PbFCl-type PbIF, negative charge carriers (e⁻); HSE06 + SOC; highest power factor over relaxation time (with a coefficient of at least 100 microvolt per K, 300 K) 2.8 ×10¹⁰ W/(m K² s); highest power factor over relaxation time (with a coefficient of at least 100 microvolt per K, 600 K) 8.3 ×10¹⁰ W/(m K² s); highest power factor over relaxation time (with a coefficient of at least 100 microvolt per K, 900 K) 38 ×10¹⁰ W/(m K² s)
ScB3O6 [C2]; r²SCANh; net magnetic moment 0.00 μB/atom
Hf3SnO8 [P1]; G0W0 with the Bethe-Salpeter equation (from r²SCAN); theoretical optical gap by G0W0 and the Bethe-Salpeter equation 5.30 eV; energy of the lowest direct exciton by G0W0 and the Bethe-Salpeter equation 5.31 eV; theoretical binding energy of the exciton that the optical gap counts 0.50 eV
skutterudite-type NiSb3 (211) surface, Ni2Sb2 termination above 2 Sb; r²SCAN; work function 4.57 eV
ZrTiPd2Si2 [R3m, #160], ε_biax = +2.4% in the (11-20) plane, all other strains zero; r²SCAN; onset of strong absorption (10 per μm) 1.559 eV; reflectance at 589 nm 57.17 %; refractive index at 589 nm 5.476; extinction coefficient at 589 nm 3.033; refractive index at 193 nm 1.426; extinction coefficient at 193 nm 2.683
YNiAl [Pbcm, #57]; r²SCAN; width of hyperbolic range 0.00 eV; mean interband ε2 from 800 to 2500 nm 40
Na3Ca3GaP4 [P63mc, #186]; r²SCAN; rms displacement at 298 K (P, c) 0.101 Å; rms displacement at 298 K (P, perpendicular to c) 0.098 Å
Li2WO3(TeO3) [P21/c], on the r2SCAN structure; r²SCANh; theoretical least direct gap 4.79 eV
RaYF5 [C2/c, #15]; r²SCAN; nearest neighbours (Y–F) 2.24 Å; nearest neighbours (Ra–F) 2.74 Å
YBiO4 [P2/c, #13], Bi_i; HSE; transition level above valence band (+5/+3) 1.24 eV; transition level below conduction band (+5/+3) 0.92 eV; transition level above valence band (+3/+1) 1.91 eV; transition level below conduction band (+3/+1) 0.25 eV
HfLiZn [P-6m2, #187], using the HfCuZn cell parameters; GGA-PBEsol; density of states within about 0.2 eV of the Fermi level 0.868 states/eV per atom; mean Fermi velocity 2.821 10⁵ m/s; Drude plasma energy (mean over directions) 4.233 eV; Drude plasma energy (in the basal plane) 3.458 eV; Drude plasma energy (along c) 5.463 eV; resistivity times mean free path, ρλ (mean over directions) 9.822 10⁻¹⁶ Ω m²
PdNiIn4 [P4/mmm, #123]; HSE; lowest optical phonon at the zone centre (negative if imaginary) 79.79 cm⁻¹
WC-terminated ζ-Fe2N-type W2C(110)–CuPd(110) interface; r²SCAN+rVV10; work of separation 3.94 J/m²; work of adhesion (at most twice the metal's surface energy) 3.90 J/m²; contact angle 0 degrees; spacing 1.47 Å
NaLaAuBi [F-43m, #216]; r²SCAN; mean electron effective mass 0.15 m_e
Cs2LiGaP2 [Ibam, #72]; r²SCAN+rVV10; field gradient Vzz (P) -4.71 ×10²¹ V/m²; field gradient's asymmetry (P) 0.33
Zr6CS3 [P21/c, #14]; r²SCAN; resistivity times mean free path along worst axis 34.0 ×10⁻¹⁶ Ω m²
Ba2GeO4 [P21/c, #14]; r²SCAN; mean electron effective mass 0.46 m_e
Sr3Ta5O15 [P4/mbm, #127]; r²SCAN; states at Fermi level with spin-orbit coupling 0.11 per eV per atom
LiLa2NbO6 [P21/c, #14]; r²SCAN; elastic constant (C11) 209 GPa; elastic constant (C12) 64.0 GPa; elastic constant (C13) 78.6 GPa; elastic constant (C22) 132 GPa; elastic constant (C23) 76.1 GPa; elastic constant (C33) 169 GPa
P4/mmm CoPt(001) on Pnma LaFeO3(100); r²SCAN+rVV10 (remark: this method failed a lab check: work of separation); work of separation 1.92 J/m²
natalyite (NaVSi2O6), at a temperature of 600 K; r²SCAN+U; lattice thermal conductivity (a) 3.8 W/(m K); lattice thermal conductivity (b) 3.6 W/(m K); lattice thermal conductivity (c) 6.1 W/(m K)
K3CuF6 [P21/c, #14]; a learned potential, on slabs that it relaxed and DFT didn't; mean surface energy of the equilibrium shape, from slabs that a learned potential relaxed and DFT didn't 0.46 J/m²; share of the equilibrium shape on its main form of face, from slabs that a learned potential relaxed and DFT didn't 34 %; flatness of the equilibrium shape, from slabs that a learned potential relaxed and DFT didn't 1.06; elongation of the equilibrium shape, from slabs that a learned potential relaxed and DFT didn't 1.02; sphericity of the equilibrium shape, from slabs that a learned potential relaxed and DFT didn't 0.94
GeS2 [P42/nmc], electrons; r²SCAN + SOC; highest power factor over relaxation time (300 K) 19 ×10¹⁰ W/(m K² s); highest power factor over relaxation time (600 K) 56 ×10¹⁰ W/(m K² s); highest power factor over relaxation time (900 K) 95 ×10¹⁰ W/(m K² s)
BeZnSi2P4 [I-4, #82]; HSE06 + SOC; undoped Seebeck coefficient (900 K) -149 μV/K
rock-salt CdTe [Fm-3m]; r²SCAN+rVV10; nearest neighbours (Cd–Te) 3.02 Å
YCrSeO6 [P-31c], (0001) surface, ending in half a plane of CrSe over 3 O; r²SCAN+U; moment within spheres of topmost atoms (Cr) 0.72 μB
NbV2Al [P4/mmm, #123]; r²SCAN; quadrupole coupling size (V) 3.50 MHz; highest NQR line (V) 0.722 MHz; field gradient Vzz (Al) 1.54 ×10²¹ V/m²; field gradient's asymmetry (Al) 0.00; quadrupole coupling size (Al) 5.45 MHz; highest NQR line (Al) 1.64 MHz
LiEuPSe4 [Ama2, #40]; HSE (remark: in its own antiferromagnetic order); net magnetic moment 0.00 μB/atom
La2CoCuC [P4/mmm]; r²SCAN; nearest neighbours (Co–C) 1.81 Å; nearest neighbours (La–C) 2.66 Å; nearest neighbours (La–Cu) 3.22 Å
F-43m SiC(111)B on P63/mmc MoS2(0001); r²SCAN+rVV10 with HSE06 band edges; valence offset (film less substrate) -0.08 eV; conduction offset (film less substrate) 0.69 eV
Hf2Zr2Al3 [P6/mmm, #191], (0001) in-plane biaxial strain of +1%; HSE; theoretical band gap 0.00 eV
Sr4ZnFe3O12 [Im-3m]; HSE; theoretical gap of one spin 2.30 eV